{"formula": "BiCoO(PO4)", "sg": "P21/c, no. 14", "xc": "r²SCAN+U", "net magnetization [Bohr magnetons per atom]": 0.00}
{"formula": "CuRu4Ni3", "sg": "P2/m, no. 10", "xc": "GGA-PBEsol", "remark": "doubtful: the average over energy may be far from the value at the Fermi level itself, and can even change the other way", "electronic density of states near the Fermi level (within about 0.2 eV) [states/eV per atom]": 1.292}
{"formula": "TiNb3S4Se4", "sg": "P3m1, no. 156", "case": "at a pressure of 1.5 GPa", "xc": "PBEsol+DMFT", "long-time d-shell moment in the paramagnet (maximum over sites) [μ_B]": 0.265, "largest instantaneous d-shell magnetic moment [μ_B]": 1.702, "quasiparticle mass renormalisation": 1.179}
{"formula": "NaAgP2O6", "sg": "C2/c, no. 15", "xc": "r²SCAN", "CBM effective mass [m_0]": 0.55}
{"formula": "CuAuSe4", "sg": "P21/m, no. 11", "case": "V_Au defect, at the chemical potential limit most favorable to the defect", "xc": "r²SCAN with HSE06 band edges", "formation energy at the VBM for charge state -1 [eV]": 1.82, "formation energy at the VBM for charge state -2 [eV]": 2.68}
{"formula": "MgPdZnIn", "sg": "Pmmm, no. 47", "xc": "r²SCAN", "ρλ figure of merit along the worst transport axis [×10⁻¹⁶ Ω m²]": 11.3}
{"formula": "Cu2SiSe3", "sg": "Imm2, no. 44", "case": "neutral Ar_i defect, calculated in a cell of 30 atoms", "xc": "HSEsol", "electronic density of states near the Fermi level (within about 0.4 eV) [states/eV per atom]": 0.021}
{"formula": "Sc6Pd5Ga", "sg": "Cmmm, no. 65", "xc": "r²SCAN", "ρλ figure of merit along the worst transport axis [×10⁻¹⁶ Ω m²]": 12.6}
{"formula": "PaOTe", "sg": "P4/nmm, no. 129", "xc": "r²SCAN+rVV10", "N(EF) including spin-orbit coupling [per eV per atom]": 0.93}
{"formula": "Sn3(PO4)F3", "sg": "R3, no. 146", "case": "conduction electrons", "xc": "r²SCAN+SOC", "Seebeck coefficient S at T = 900 K and doping concentration 1e+18 cm⁻³ [μV K⁻¹]": -793, "Seebeck coefficient S at T = 900 K and doping concentration 1e+19 cm⁻³ [μV K⁻¹]": -595, "Seebeck coefficient S at T = 900 K and doping concentration 1e+20 cm⁻³ [μV K⁻¹]": -396, "Seebeck coefficient S at T = 900 K and doping concentration 1e+21 cm⁻³ [μV K⁻¹]": -198}
{"formula": "BaSrRh2Si2", "sg": "P4mm, no. 99", "xc": "r²SCAN+rVV10", "Re(ε) at 633 nm": 0.41, "ε2 at 633 nm": 9.8}
{"formula": "Rb2CaPuO6", "sg": "Fm-3m, no. 225", "xc": "r²SCAN", "NN Pu–O separation [angstrom]": 1.97, "NN Ca–O separation [angstrom]": 2.35, "NN Rb–O separation [angstrom]": 3.06}
{"formula": "Er3OS2F3", "sg": "Cc, no. 9", "case": "(010) facet", "xc": "r²SCAN", "remark": "4f levels left out", "E_vac − E_VBM [eV]": 6.74}
{"formula": "HfPtSi", "sg": "Pnma", "xc": "r²SCAN+SOC", "remark": "The undoped crystal's own electrons and holes change the coefficient by 10 μV/K or more up to 10²⁰ per cm³ at 300 K, up to 10²¹ at 600 K and up to 10²¹ at 900 K, and the second set's often at heavier doping and lower temperature too. Those values, of which some even have their sign reversed, hang on the overlap, and on giving electrons and holes the same relaxation time. HSE06 gives these bands no gap", "Seebeck coefficient along a at zero doping and T = 300 K [μV K⁻¹]": 34, "Seebeck coefficient along a at zero doping and T = 600 K [μV K⁻¹]": 55, "Seebeck coefficient along a at zero doping and T = 900 K [μV K⁻¹]": 38, "Seebeck coefficient Sb of the undoped material at 300 K [μV K⁻¹]": -23, "Seebeck coefficient Sb of the undoped material at 600 K [μV K⁻¹]": -32, "Seebeck coefficient Sb of the undoped material at 900 K [μV K⁻¹]": -33}
{"formula": "Zr4O5N2", "sg": "I4cm", "xc": "r²SCAN", "frequency of the strongest IR mode [cm⁻¹]": 369, "IR intensity of the most intense mode [km/mol]": 2783, "total integrated IR intensity [km/mol]": 16409, "maximum polar-mode LO frequency ωLO [cm⁻¹]": 749}
{"formula": "V5Sn", "sg": "Cmmm, no. 65", "case": "tin-119 Mössbauer spectra", "xc": "r²SCAN", "Sn isomer shift relative to CaSnO3 or SnO2 [mm/s]": 1.47, "tin quadrupole splitting Δ [mm/s]": -0.87, "principal EFG component Vzz at the Sn site [×10²¹ V/m²]": 9.55, "electric field gradient asymmetry η at the tin nucleus": 0.79}